DFT results

Crystal	Symmetry	System	Theory	Remark	Result
Pd<sub>2</sub>CuAl<sub>4</sub>	#123	-	PBEsol+SOC	-	electronic density of states near the Fermi level (within about 0.2 eV) 0.284 states/eV per atom
La<sub>3</sub>Ga<sub>2</sub>	#139	-1.5% biaxial strain in the (001) plane	r2SCAN+SOC	-	electronic density of states near the Fermi level (within about 0.2 eV) 1.058 states/eV per atom; elastic strain energy 1.821 meV atom⁻¹; average in-plane normal stress (+ tensile, − compressive) -0.686 GPa
CdSnSTe	#25	-	PBEsol	-	electronic density of states near the Fermi level (within about 0.2 eV) 0.087 states/eV per atom; G<sub>Hill</sub> 20.21 GPa; E<sub>Hill</sub> 51.41 GPa; Poisson's ratio ν<sub>H</sub> in the Hill approximation 0.272; polycrystalline longitudinal elastic wave velocity v<sub>l</sub> 3.279 km s⁻¹; transverse acoustic velocity v<sub>T</sub> in polycrystalline form 1.835 km s⁻¹
HfNbMo<sub>2</sub>C<sub>4</sub>	#25	-	rev-vdW-DF2	-	electronic density of states near the Fermi level (within about 0.2 eV) 0.448 states/eV per atom
VNi5	C2/m	-	PBEsol	-	electronic density of states near the Fermi level (within about 0.2 eV) 1.040 states/eV per atom; G<sub>Hill</sub> 105.7 GPa; E<sub>Hill</sub> 276.5 GPa; Poisson's ratio ν<sub>H</sub> in the Hill approximation 0.308; polycrystalline longitudinal elastic wave velocity v<sub>l</sub> 6.509 km s⁻¹; transverse acoustic velocity v<sub>T</sub> in polycrystalline form 3.431 km s⁻¹
β1-Cu3Al	Fm-3m	-1.5% uniaxial strain along [111]	MS-PBEl	-	electronic density of states near the Fermi level (within about 0.2 eV) 0.261 states/eV per atom; Fermi-surface average of v<sub>F</sub> 11.93 10⁵ m/s; elastic strain energy 3.258 meV atom⁻¹; uniaxial stress (tension positive) -4.606 GPa
Zr2Ta3NbN2	P4mm	+1.6% biaxial strain in the (001) plane	sX-LDA	-	electronic density of states near the Fermi level (within about 0.2 eV) 0.507 states/eV per atom
ZrPdCu<sub>4</sub>	#216	-	r2SCAN	-	electronic density of states near the Fermi level (within about 0.2 eV) 0.402 states/eV per atom
Tl<sub>4</sub>SbBi<sub>3</sub>	#215	-	r2SCAN	-	electronic density of states near the Fermi level (within about 0.2 eV) 0.156 states/eV per atom
BaPt4Si4	I4/m	(100) surface, 12.7 Å film	optPBE-vdW	doubtful	electronic density of states near the Fermi level (within about 0.2 eV) 0.374 states/eV per atom
YPdSi2	R-3m	on the lattice of YPdGe2	HSE06	-	electronic density of states near the Fermi level (within about 0.2 eV) 0.304 states/eV per atom; Fermi-surface average of v<sub>F</sub> 7.032 10⁵ m/s
Al<sub>3</sub>Ni<sub>4</sub>	#139	-	OFR2	-	electronic density of states near the Fermi level (within about 0.2 eV) 0.617 states/eV per atom
Sr<sub>3</sub>In<sub>4</sub>Ge<sub>2</sub>(010)	#12	9.2 Å film	r2SCAN	-	electronic density of states near the Fermi level (within about 0.2 eV) 0.429 states/eV per atom
Fe5Pb	P-3m1	-	MS2	-	electronic density of states near the Fermi level (within about 0.2 eV) 0.606 states/eV per atom; spin polarization near the Fermi level -30.63 %; highest spin magnetic moment among all atomic sites 2.702 Bohr magnetons
CaAu<sub>2</sub>InS<sub>4</sub>	#121	-	vdW-DF-cx	-	electronic density of states near the Fermi level (within about 0.2 eV) 0.129 states/eV per atom
C11b Cr<sub>2</sub>Al	#139	+0.8% biaxial strain in the (110) plane	optB88-vdW	-	electronic density of states near the Fermi level (within about 0.2 eV) 0.867 states/eV per atom; Fermi-surface average of v<sub>F</sub> 2.708 10⁵ m/s; elastic strain energy 1.721 meV atom⁻¹; average in-plane normal stress (+ tensile, − compressive) 2.826 GPa